Simulation summary

compound	symmetry	method	shear modulus of elasticity [GPa]	modulus of elasticity [GPa]
AlOZr3	Pm-3m, no. 221	r2SCAN meta-GGA	5	16